crystal; space group; method; remark; result
CScSnZr; No. 186; SOGGA; -; "unit cell volume 140.2 Å³; number of atoms in the cell 8"
t-HfO2; -; GGA-PBEsol; doubtful; "conventional cell volume 65.54 Å³; number of formula units Z 2"